formula  symmetry  case  method  result
F6FeTi  P-1  at T = 300 K  r²SCAN+U  a-axis lattice thermal conductivity of a single 100 nm grain 2.3 W/(m·K); b-axis lattice thermal conductivity of a single 100 nm grain 2.4 W/(m·K); lattice contribution to the thermal conductivity along c within one grain of size 100 nm 2.8 W/(m·K)
Al5Ir2Sr  Immm  -  r2SCAN  V/N 19.0 Å³ per atom
Ca2GaO6Pt  R-3  -  PBEsol  calculated electronic band gap 0.00 eV
bcc dysprosium  -  -  r2SCAN  nearest-neighbour spacing d(Dy–Dy) 3.46 Å
Al2As6Sr5  Pbam  at T = 600 K  r²SCAN+rVV10  frequency ω at which the normalized cumulative κL of 100 nm grains reaches 50% 50 1/cm; frequency ω at which the normalized cumulative κL of 100 nm grains reaches 90% 124 1/cm
Ba8Bi3Sb2  Cmmm  -  r²SCAN+rVV10  density of states at the Fermi level 0.22 per eV per atom
wurtzite-derived beryllium silicon nitride  -  -  HSE12s  calculated minimum direct band gap 6.847 eV
AgAu5Hf4Pd2  I4mm  ordered, space group I4mm, 10% unlike pairs  r2SCAN  D_calc 15.66 g/cm3; mean NN distance 2.837 Å; cell length a 4.967 Å; c-axis lattice parameter 17.36 Å